DFT results

Crystal  Symmetry  Case  Functional  Remark  Result
tetragonal MnRuIr₂  P4/mmm  -  DFT-r2SCAN  -  Mn–Ir nearest-neighbor distance 2.68 angstrom; Ru–Ir nearest-neighbor distance 2.68 angstrom
orthorhombic Mg₃MoN₄  Pmn2₁  interstitial nitrogen  r2SCAN with HSE06 band edges  further charges may be stable  (3+/2+) thermodynamic transition level below the conduction band edge 4.00 eV; (2+/+) thermodynamic transition level above the valence band edge 0.64 eV; (2+/+) thermodynamic transition level below the conduction band edge 3.61 eV; (+/0) thermodynamic transition level above the valence band edge 1.45 eV; (+/0) thermodynamic transition level below the conduction band edge 2.80 eV
orthorhombic CsIn₇S₉  Pmmn  at 600 kelvin  r2SCAN+rVV10  -  Λ_median of heat-carrying phonons 3.8 nm; v_median of heat-carrying phonons 1.5 km/s; median τ_ph (heat carriers) 3.1 ps
rhombohedral Sr₈AuN₄  R3̄m  -  r2SCAN+rVV10  metallic, and in good metals electrons carry most of the heat  K/μ 2.05; longitudinal acoustic velocity 3.63 km/s; shear wave velocity 1.97 km/s; average speed of sound 2.20 km/s; Θ_D 216 K; amorphous limit of the lattice thermal conductivity 0.46 W m⁻¹ K⁻¹
orthorhombic Mg₂PtO₄  Imma  -  DFT-r2SCAN  -  G 62.9 GPa; modulus of elasticity 166 GPa; Poisson's ratio σ 0.32; density 6.60 g/cc; bulk modulus −V(∂P/∂V) 154 GPa; Ranganathan–Ostoja-Starzewski anisotropy index 0.58
hexagonal Co₃GaGe₂  P6/mmm  -  DFT-r2SCAN  -  d ln M/d ln V 4.99; bulk modulus −V(∂P/∂V) 145 GPa
R3c BiAlO3(11-20) on Pna21 CdP2(100)  -  -  r2SCAN+rVV10 with HSE06 band edges  -  valence-band edge of BiAlO₃ above that of CdP₂ -2.45 eV; conduction-band edge of BiAlO₃ above that of CdP₂ -0.885 eV
orthorhombic Zr₂Pd₃Ga₄  Cmce  -  DFT-r2SCAN  -  unscreened intraband plasma energy 3.08 eV; minimum unscreened plasma energy over polarizations 2.78 eV; energy of the lowest plasmon mode 14.68 eV; plasmonic figure of merit −ε′/ε″ at 633 nm 0.22; percentage of solar radiation absorbed by an opaque slab 41 %; luminous transmittance T_lum for a 10 nm thin film 32 %
BaNb2V2O11  R-3m  -  DFT-r2SCAN  -  energy above the convex hull 0.0 meV per atom; cohesive energy E_c 6.35 eV/atom; density 3.96 g/cc
scandium orthoaluminate perovskite  -  interstitial scandium, in the growth environment that most promotes this defect  r2SCAN with HSE06 band edges  further charges may be stable  defect formation energy ΔH_D,q (q = +2, E_F = E_V) -0.39 eV; defect formation energy ΔH_D,q (q = +1, E_F = E_V) 4.19 eV
NiCuSb4  P21/c  -  DFT-r2SCAN  -  formation energy from the elements 0.0 eV/atom
Ba2Au3InSn4  P-4m2  -  DFT-r2SCAN  -  total DOS at the Fermi energy calculated with SOC 0.32 per eV per atom
sphalerite-type cadmium(II) telluride  -  Te 3d5/2 core level  DFT-HSE06  -  core-level binding energy referenced to the VBM 568.84 eV
Li2CaGeBr6  C2/c  -  r2SCAN+rVV10  -  electric field gradient V_zz at Li -0.037 ×10²¹ V/m²; asymmetry parameter of the electric field gradient at Li 0.76; size of the Li NMR quadrupolar coupling C_Q 0.036 MHz; highest pure quadrupole resonance frequency of lithium 0.020 MHz; electric field gradient V_zz at Ca 0.47 ×10²¹ V/m²; asymmetry parameter of the electric field gradient at Ca 0.06
orthorhombic molybdenum(III) bromide  Pmmn  -  r2SCAN+rVV10  -  cohesive energy per atom 3.38 eV/atom
RbMn4O8  C2/m  -  DFT-HSE06  -  theoretical E_g (one spin channel) 4.32 eV